Calculated properties

[r²SCAN] MgCd2As2 in #164: calculated band gap = 0.38 eV
[GGA-PBE] Mo3N2 in #139: theoretical density = 9.31 g/cc, decomposition energy ΔE_d (compound minus competing phases) = 69 meV/atom, E_coh per atom = 6.15 eV per atom, DOS at E_F = 0.68 per eV per atom